Computed values

Rb3La3PuSe8 (space group R-3m); r²SCAN+rVV10; volume 35.2 Å³ per atom
Al<sub>4</sub>CO<sub>4</sub>(010) (Cmc2<sub>1</sub>) on MoS<sub>2</sub>(0001) (P6<sub>3</sub>/mmc); r²SCAN+rVV10 with HSE06 band edges; valence offset (film less substrate) -2.78 eV; conduction offset (film less substrate) 0.98 eV